Simulation summary

crystal & space group & case & expt. & method & remark & result \\
\hline
2H-tungsten disulfide & P6$_{3}$/mmc & nitrogen at an interstitial site & - & r2SCAN+rVV10 with HSE06 band edges & - & ZPL of the conduction-band-to-defect transition (initial charge state 0) 0.91 eV; lattice relaxation energy for electron capture by the 0 charge state 0.11 eV; mean phonon energy ħω for electron capture at q = 0 32 meV; lower bound on the Huang–Rhys factor S for electron capture in charge state 0 3.4; classical CC-diagram barrier to nonradiative electron trapping by a defect of charge 0 1.49 eV; photoluminescence peak energy for radiative recombination of a conduction-band electron with the defect in charge state 0 0.80 eV \\
Hg$_{2}$SnS$_{2}$Br$_{2}$ & P2$_{1}$/c & - & - & r2SCAN+rVV10 & - & K/G 2.60; longitudinal wave speed c$_{L}$ 2.39 km/s; transverse elastic wave velocity v$_{t}$ 1.21 km/s; average acoustic velocity 1.35 km/s; Debye temperature (Θ$_{D}$) 133 K; minimum lattice thermal conductivity 0.29 W/m·K \\
YIrZn & Cmcm & - & - & DFT-r2SCAN & - & atomic volume 18.9 A^3/atom \\
cristobalite-type germanium dioxide & P4$_{1}$2$_{1}$2 & germanium-site chromium & - & r2SCAN with HSE06 band edges & - & unpaired electron number in the q = +2 state 0.00; unpaired electron number in the q = +1 state 1; unpaired electron number in the q = 0 state 2; unpaired electron number in the q = -1 state 3 \\
ZnAu$_{2}$F$_{8}$ & P2$_{1}$/c & - & - & DFT-HSE06 & - & calculated band-gap energy 3.92 eV \\
MnPt2Al & Cmmm & +1% biaxial strain in the (010) plane & - & DFT-r2SCAN & not the ground state & atomic volume 14.7 A^3/atom \\
Hf$_{5}$ScMn$_{2}$Ru$_{4}$ & I4/mmm & - & - & MACE-MPA-0 (machine-learned potential) & - & polycrystalline shear wave velocity 2.747 km/s; θ$_{D}$ from the mean sound velocity 356.5 K \\
V$_{2}$GaN MAX phase & - & - & - & DFT-r2SCAN & - & density ρ 6.61 g/cm³; energy above the convex hull of competing phases -4 meV/atom; cohesive energy per atom 5.11 eV/atom; density of states at the Fermi level 0.68 per eV per atom \\
LaYAl$_{2}$ & P4/mmm & - & - & WC & - & atomic volume 24.7 A^3/atom \\
Fr2CdZn3F12 & R-3m & - & - & DFT-r2SCAN & - & atomic volume 16.3 A^3/atom \\
NH$_{4}$AgMoSe$_{4}$ & P1 & - & - & r2SCAN+rVV10 & - & Ag 4d PDOS per atom integrated over occupied states 9.7; band center ε_4d − E$_{VBM}$ of occupied Ag states -4.16 eV; Mo 4d PDOS per atom integrated over occupied states 4.7; band center ε_4d − E$_{VBM}$ of occupied Mo states -3.09 eV; N 2p PDOS per atom integrated over occupied states 4.2; band center ε_2p − E$_{VBM}$ of occupied N states -9.69 eV \\
ThRu$_{4}$As$_{10}$P$_{2}$ & Imm2 & - & - & DFT-r2SCAN & - & a-axis lattice thermal conductivity at 300 K (r2SCAN, phonon BTE) 4.72 W/m·K; r2SCAN lattice thermal conductivity κ$_{L}$ in the b direction at 300 K from the phonon Boltzmann equation 4.40 W/m·K; κ$_{L}$,c(300 K) from DFT (r2SCAN) + phonon BTE 5.30 W/m·K; phonon MFP at 50% of cumulative κ$_{L}$ at 300 K from the Boltzmann transport equation with r2SCAN 24.5 nm; directionally averaged lattice thermal conductivity κ$_{l}$ at 300 K for a monoisotopic composition (Peierls–Boltzmann equation, r2SCAN) 4.85 W/m·K; τ$_{4ph}$⁻¹/τ$_{tot}$⁻¹ for heat-carrying modes (r2SCAN-BTE, T = 300 K) 8.3 % \\
Ta$_{2}$Se$_{3}$ & P2$_{1}$/m & - & - & DFT-r2SCAN & has imaginary modes; without LO-TO splitting & highest optical phonon frequency at Γ 282 cm⁻¹ \\
Pd$_{2}$CuZn & P4/mmm & - & - & DFT-r2SCAN & - & bare plasma frequency ω$_{pl}$ 5.79 eV; Fermi velocity v$_{F}$ (rms) 9.92 ×10⁵ m/s; ρ$_{0}$ × λ 14.9 ×10⁻¹⁶ Ω m²; minimum plasma energy ħω_p 5.63 eV; largest intraband plasma frequency 5.87 eV; resistivity × MFP along the best axis 14.3 ×10⁻¹⁶ Ω m² \\
monoclinic HfO2 & P21/c & Mg on Hf's site next to Sn on Hf's site & - & DFT-r2SCAN & - & lowest total energy found for defects 4.54 Å apart minus that of the nearest pair in the -2 charge state 0.03 eV \\
C15 ZrZn2 & Fd-3m & - & Debye temperature = 327 K (cubic Laves, MgCu2 type, calorimetric, low-temperature heat capacity) & DFT-PBEsol & - & P-wave velocity 5.20 km/s; shear wave velocity 2.94 km/s; Debye temperature (Θ$_{D}$) 386 K \\